DFT results

| Compound | Space group | Case | Theory | Remark | Result |
|---|---|---|---|---|---|
| Gd2Mo3O12 | P-421m | - | r2SCAN meta-GGA | - | 5d orbital population per Gd atom (occupied states) 1.1; normalized first moment of the occupied Gd 5d projected density of states about the VBM -2.67 eV; 4f orbital population per Gd atom (occupied states) 7.0; normalized first moment of the occupied Gd 4f projected density of states about the VBM -1.98 eV; 4d orbital population per Mo atom (occupied states) 3.4; normalized first moment of the occupied Mo 4d projected density of states about the VBM -3.51 eV |
| GeW18O38 | P3, trigonal | temperature: 300, grain: 50 | r2SCAN+U | - | four-phonon scattering fraction for heat-carrying modes at 300 K from the Boltzmann transport equation with r2SCAN+U 1.1 %; mean free path at which the normalized cumulative κph reaches 0.5 at 300 K in r²SCAN+U BTE calculations 237.1 nm; r2SCAN+U lattice thermal conductivity at 300 K for a grain size of 50 nm, normalized to the bulk value 24 % |
| MgCd2S3 | Imm2 | V on Mg's site | r2SCAN with HSE06 band edges | - | (2+/1+) defect level above the top of the valence band 0.30 eV; (2+/1+) defect level below the bottom of the conduction band 2.48 eV; (1+/0) defect level above the top of the valence band 2.11 eV; (1+/0) defect level below the bottom of the conduction band 0.67 eV |
| TaRuC | P-62m, hexagonal | - | DFT (PBEsol) | - | formation energy per atom 0.00 eV/atom |
| Ca2MnTaO6 | P2_1/m, monoclinic | - | r2SCAN+U | - | nearest-neighbour Mn–O distance 1.95 Å; nearest-neighbour Ta–O distance 1.96 Å; nearest-neighbour Ca–O distance 2.33 Å |
| Nb2P4O15 | P2_1, monoclinic | substitutional carbon on the oxygen site (C_{O}), site 2a at 0.48 0.77 0.72 | HSE06 hybrid DFT | - | (2+/1+) defect level above the top of the valence band 2.40 eV; (2+/1+) defect level below the bottom of the conduction band 2.94 eV; (1+/0) defect level above the top of the valence band 3.53 eV; (1+/0) defect level below the bottom of the conduction band 1.81 eV |
| Tl3NbS4 | I-43m, cubic | electron transport | r2SCAN+SOC | - | maximum PF/τ at 300 K with a Seebeck coefficient of at least 100 μV/K in magnitude 3.8 ×10¹⁰ W/(m K² s) |
| La2AgAuZn4 | Amm2, orthorhombic | - | r2SCAN meta-GGA | - | C44 10.1 GPa; C55 30.5 GPa; C66 32.5 GPa |
| Ba8NSe3S3 | R-3m, rhombohedral | - | r2SCAN+rVV10 | - | number of interstitial electrons per formula unit 0.37 |
| Zr3AlN | Cmcm | - | r2SCAN+rVV10 | - | Wulff shape elongation 1; equilibrium crystal shape (ECS) flatness 1.05; fraction of the Wulff shape covered by the predominant {hkl} family 26.1 %; mean surface energy of the equilibrium morphology 2.20 J/m²; formation energy of a 5-nanometer particle -0.824 eV/atom; Wulff shape sphericity Ψ 0.95 |
| Sc4CoAg2Ga | R-3m, rhombohedral | - | DFT (PBEsol) | - | near-Fermi-level density of states (DOS, window half-width ≈ 0.2 eV) 0.683 states/eV per atom; isotropic shear modulus μ (Hill approximation) 36.58 GPa; Young's modulus (Voigt–Reuss–Hill average) 97.72 GPa; second-order elastic constant C11 149.0 GPa; second-order elastic constant C12 84.11 GPa; second-order elastic constant C13 62.98 GPa |
| R-3m Bi(0001) on Pm-3m LaZn(111) | - | - | r2SCAN+rVV10 | - | work of separation 1.82 J/m²; smallest cross-interface atomic separation 2.68 Å; contact potential difference Φ(Bi) − Φ(LaZn) 1.69 eV |
| CoAs2O6 | P-31m, trigonal | - | r2SCAN+U | - | gravimetric heat capacity at constant volume (298 K) 0.501 J/(g K) |
| MgZn2Se3 | Cc, monoclinic | - | r2SCAN meta-GGA | - | C46 -9.3 GPa |
| D022 VNi3 | I4/mmm | +1.5% biaxial strain in the (001) plane | r2SCAN+rVV10 | - | calculated electronic band gap 0.00 eV |
| SrCa2O3 | P-3m1, trigonal | at 6 GPa | DFT-LDA | - | lowest optical phonon frequency at Γ (imaginary shown as negative) 134.8 1/cm; mean electronic dielectric constant ε∞ 3.939; long-wavelength index of refraction (isotropic average) 1.985; birefringence n∥ − n⊥ relative to the optic axis 0.003 |
| CsMg2BiSe | Cmcm | - | r2SCAN+rVV10 | - | net magnetic moment μ 0.00 μB/atom |
| NiPt3S4 | P42/m | - | r2SCAN meta-GGA | - | net magnetic moment μ 0.00 μB/atom |
| BaP3 | C2/m, monoclinic | electron transport | r2SCAN+SOC | The undoped crystal's own electrons and holes change the coefficient by 10 μV/K or more up to 10¹⁹ per cm³ at 900 K, and the second set's often at heavier doping and lower temperature too. Those values hang on the gap, and on giving electrons and holes the same relaxation time. r2SCAN usually makes a gap too narrow. HSE06 gives these bands a gap of 1.16 eV | Seebeck coefficient at 900 K and a carrier concentration of 1e+18 cm⁻³ -345 μV K⁻¹; Seebeck coefficient at 900 K and a carrier concentration of 1e+19 cm⁻³ -374 μV K⁻¹; Seebeck coefficient at 900 K and a carrier concentration of 1e+20 cm⁻³ -194 μV K⁻¹; Seebeck coefficient at 900 K and a carrier concentration of 1e+21 cm⁻³ -60 μV K⁻¹ |
| defect chalcopyrite cadmium gallium telluride | I-4, tetragonal | electron transport | HSE06+SOC | - | Seebeck coefficient at 300 K and a carrier concentration of 1e+18 cm⁻³ -447 μV K⁻¹; Seebeck coefficient at 300 K and a carrier concentration of 1e+19 cm⁻³ -256 μV K⁻¹; Seebeck coefficient at 300 K and a carrier concentration of 1e+20 cm⁻³ -105 μV K⁻¹; Seebeck coefficient at 300 K and a carrier concentration of 1e+21 cm⁻³ -45 μV K⁻¹ |
| Ag5HgIn2 | Amm2, orthorhombic | - | r2SCAN+rVV10 | - | rigidity modulus 26 GPa; Young's modulus of elasticity 72 GPa |
| double perovskite Sr2DyNbO6 | - | vacancy on the oxygen sublattice (V_{O}), site 4e at 0.18 0.02 0.27, in the growth that favours it most | r2SCAN with HSE06 band edges | further charges may be stable | defect formation energy E^f for a mid-gap Fermi level -1.15 eV |
| Rh3Te2 | Cmcm, orthorhombic | - | r2SCAN meta-GGA | - | density of electronic states at εF 0.63 per eV per atom |
| ZnGa3ON3 | P1, triclinic | electron transport | r2SCAN+SOC | - | Seebeck coefficient at 900 K and a carrier concentration of 1e+18 cm⁻³ -426 μV K⁻¹; Seebeck coefficient at 900 K and a carrier concentration of 1e+19 cm⁻³ -235 μV K⁻¹; Seebeck coefficient at 900 K and a carrier concentration of 1e+20 cm⁻³ -86 μV K⁻¹ |